r²SCAN predicts that Pd2Si [Pnma, orthorhombic] has a Fermi velocity (RMS average) of 7.32 10⁵ m/s, an intraband plasma frequency for a-axis polarisation of 4.53 eV, an intraband plasma frequency for b-axis polarisation of 4.48 eV and a plasma frequency for light polarized along c of 3.67 eV.
r²SCAN predicts that In3Te4 [R-3m] has a Fermi velocity (RMS average) of 7.99 10⁵ m/s, an intraband plasma frequency for a-axis polarisation of 3.69 eV, an intraband plasma frequency for b-axis polarisation of 3.69 eV and a plasma frequency for light polarized along c of 1.94 eV.